DFT results

compound & space group & system & method & remark & result \\
\hline
KLi$_4$NbO$_5$ & P$\bar{1}$, no. 2 & oxygen interstitial (O$_\text{i}$) & r2SCAN with HSE06 band edges & - & number of unpaired spins in charge state +2 0.00; number of unpaired spins in charge state +1 1; number of unpaired spins in charge state 0 0.00; number of unpaired spins in charge state -1 1; number of unpaired spins in charge state -2 0.00 \\
Sc3HfNi4 & I4/mmm & - & r2SCAN & - & theoretical fundamental gap including spin–orbit effects 0.00 eV \\
Hg$_3$Ta$_2$(SO$_4$)F$_{10}$ & Fdd2, no. 43 & - & r2SCAN+rVV10 & - & rate of change of the band gap with pressure 18.6 meV/GPa; theoretical volume deformation potential of the band gap a$_V$ -0.49 eV; theoretical a$_V$ (lowest direct gap) -0.53 eV; bulk modulus B 26.6 GPa \\
amorphous Si89Mg11 oxide & - & - & r2SCAN+rVV10 & a learned potential made the glass & material density 2.31 g/cc \\
CaBi2SnO8 & P-1 & - & r2SCAN & - & enthalpy of formation -1.54 eV atom⁻¹ \\
Ba4VN4 & P-1 & - & r2SCAN + spin-orbit coupling & The undoped crystal's own electrons and holes change the coefficient by 10 μV/K or more up to 10¹⁹ per cm³ at 300 K, up to 10²⁰ at 600 K and up to 10²⁰ at 900 K, and the second set's often at heavier doping and lower temperature too. Those values, of which some even have their sign reversed, hang on the gap, and on giving electrons and holes the same relaxation time. r2SCAN usually makes a gap too narrow. HSE06 gives these bands a gap of 0.36 eV & Seebeck coefficient α without doping (third most conductive axis, T = 300 K) -229 μV/K; Seebeck coefficient α without doping (third most conductive axis, T = 600 K) -181 μV/K; Seebeck coefficient α without doping (third most conductive axis, T = 900 K) -171 μV/K \\
Rb$_2$LiRhF$_6$ & Fm$\bar{3}$m, no. 225 & - & r2SCAN & - & Rb 4p electron count per atom (filled states) 6.0; normalized first moment of the occupied Rb 4p projected density of states about the VBM -8.78 eV; Rh 4d electron count per atom (filled states) 7.1; normalized first moment of the occupied Rh 4d projected density of states about the VBM -1.83 eV; F 2p electron count per atom (filled states) 5.7; normalized first moment of the occupied F 2p projected density of states about the VBM -3.86 eV \\
NaIn$_2$TiBr$_6$ & P$\bar{1}$, no. 2 & - & r2SCAN+U+rVV10 & - & enthalpy of formation -1.21 eV atom⁻¹ \\
IrAuZn$_2$ & P4/mmm, no. 123 & - & r2SCAN & - & theoretical E$_g$ 0.00 eV \\
SrCa(CO$_3$)$_2$ & Pmc2$_1$, no. 26 & hole-type charge carriers & HSE06 + spin-orbit coupling & - & thermoelectric power at 900 K and a carrier density of 1e+18 cm⁻³ 824 μV/K; thermoelectric power at 900 K and a carrier density of 1e+19 cm⁻³ 626 μV/K; thermoelectric power at 900 K and a carrier density of 1e+20 cm⁻³ 427 μV/K; thermoelectric power at 900 K and a carrier density of 1e+21 cm⁻³ 228 μV/K \\
Pb$_5$S$_4$Se & R3m, no. 160 & - & HSE06 & - & volume per atom 30.1 Å3/atom \\
V$_3$Co$_3$Ga$_2$ & R3m, no. 160 & - & r2SCAN & - & Ga 4p electron count per atom (filled states) 2.8; occupied Ga 4p band centre relative to E$_F$ -3.85 eV \\
InGa$_5$BAs$_7$ & R3m, no. 160 & -3% uniaxial strain along [0001] & HISS & - & theoretical minimum vertical band gap 0.447 eV; strain-induced change in total energy 10.84 meV per atom; applied uniaxial stress (σ > 0 for tension) -5.246 GPa \\
Sc$_5$HfZr$_2$ & Pbam, no. 55 & - & r2SCAN & - & L* 77; colour parameter a* 1; CIELAB b* 3; CIELAB chroma C* 3 \\
C$_6$F$_4$I$_2$ & P2$_1$/c, no. 14 & - & DD-r2SCANH & - & theoretical minimum vertical band gap 5.607 eV \\
MnPd2PtO6 & Cmmm & - & PBEsol & - & mean density of states in a window of roughly ±0.2 eV centred on E$_F$ 0.402 states/eV per atom; degree of spin polarisation around E$_F$ -39.81 %; max. atomic spin moment m$_s$ 3.412 Bohr magnetons \\
HfZr3Tl2C2 & P3m1 & - & phonons alone in r2SCAN, at 300 K & - & electron λ$_{mfp}$ (300 K, r2SCAN) 15.8 nm \\
HfPt$_2$Zn & I4/mmm, no. 139 & - & r2SCAN & - & N(E$_F$) including spin-orbit coupling 0.06 per eV per atom; E$_{coh}$ with spin-orbit coupling 5.40 eV atom⁻¹ \\
Ca$_2$NiCuSn$_4$ & Amm2, no. 38 & - & r2SCAN & - & bulk elastic modulus 63 GPa \\
Zr$_2$Ge & I4/mcm, no. 140 & - & BEEF-vdW & - & C33 225.6 GPa; C44 103.0 GPa; Hill-averaged Poisson ratio 0.215; polycrystalline longitudinal elastic wave velocity v$_l$ 5.790 km s⁻¹; S-wave velocity of the polycrystalline material 3.489 km s⁻¹; Debye temperature from elastic wave velocities 421.9 K \\
Hf$_3$Ru$_2$Ni & P4/mmm, no. 123 & - & PBEsol & - & cell length a 3.180 angstrom; c-axis lattice parameter 9.613 angstrom; D$_{calc}$ 13.60 g/cc; average nearest-neighbor distance 2.755 angstrom; avg. distance from Hf to its 8 NNs 2.761 angstrom \\
Cd$_2$Ge$_2$As$_3$P(210) slab & C2, no. 5 & - & r2SCAN+rVV10 & - & surface formation energy 0.77 J m-2 \\
Sc$_3$PtAl$_3$Ge$_2$ & P$\bar{6}$2m, no. 189 & - & PBEsol + spin-orbit coupling & - & phonon energy at 50% accumulation of the 77 K electrical resistivity 16 meV \\
Pd$_8$Al$_2$Sb(110) slab & C2/m, no. 12 & 11.6 Å film & r2SCAN & - & average nearest-neighbor distance 2.510 angstrom; height difference between the highest and lowest nuclei in the film 11.17 angstrom; closest atom–atom distance 2.433 angstrom \\
Sr$_3$CaHf$_4$O$_{12}$ & Pm, no. 6 & substitutional iron impurity at the hafnium site (Fe$_\text{Hf}$), site 2c at 0.49 0.25 0.97 & r2SCAN with HSE06 band edges & - & number of unpaired spins in charge state +1 3; number of unpaired spins in charge state 0 4; number of unpaired spins in charge state -1 5; number of unpaired spins in charge state -2 4 \\
TiCu4Al & Cmmm & - & r2SCAN & - & magnetic moment per atom 0.00 Bohr magnetons per atom \\
SrSbSe$_2$F & P4/nmm, no. 129 & conduction electrons & r2SCAN + spin-orbit coupling & The undoped crystal's own electrons and holes change the coefficient by 10 μV/K or more up to 10¹⁹ per cm³ at 300 K, up to 10²⁰ at 600 K and up to 10²⁰ at 900 K, and the second set's often at heavier doping and lower temperature too. Those values, of which some even have their sign reversed, hang on the gap, and on giving electrons and holes the same relaxation time. r2SCAN usually makes a gap too narrow. HSE06 gives these bands a gap of 0.06 eV & maximum power factor per unit relaxation time (PF/τ) for Seebeck magnitudes ≥ 100 μV/K at 300 K 6.0 ×10¹⁰ W/(m K² s); maximum power factor per unit relaxation time (PF/τ) for Seebeck magnitudes ≥ 100 μV/K at 600 K 120 ×10¹⁰ W/(m K² s) \\
K$_2$MnW$_3$O$_{12}$ & R$\bar{3}$m, no. 166 & - & r2SCAN+U shifted to the HSE06 gap & - & ordinary refractive index at 589 nm 2.28; c-axis refractive index at 589 nm 2.45 \\
Sr7Mn4O15 & P21/c & at 300 K & r2SCAN+U & - & cubic-to-harmonic force ratio in percent at classical thermal displacements 14; % of heat-carrying phonon scattering from 4ph processes 13; coherence contribution to lattice thermal conductivity in percent 34 \\
Si$_2$Te$_2$SeS & C2, no. 5 & - & r2SCAN+rVV10 & - & D$_{calc}$ 4.03 g/cc; signed distance to the hull of all other phases (positive above) 49 meV per atom; crystal binding energy relative to isolated atoms 3.71 eV atom⁻¹ \\
CaTi(PO4)2 & P-3m1 & - & HSE06 & - & theoretical direct gap E$_g$^dir 3.92 eV; theoretical fundamental gap including spin–orbit effects 3.74 eV \\
NaMoCl$_6$ & P4$_2$/m, no. 84 & - & r2SCAN+U+rVV10 shifted to the HSE06 gap & - & theoretical optical absorption onset relative to E$_g$ 0.14 eV; E$_{onset}$ (direct absorption, α = 10/μm) 2.14 eV; optical absorption coefficient for vertical transitions at a wavelength of 589 nm 6.8 per μm; ideal solar conversion efficiency of a 0.5 micron thick PV cell without phonon-assisted absorption 20.5 % \\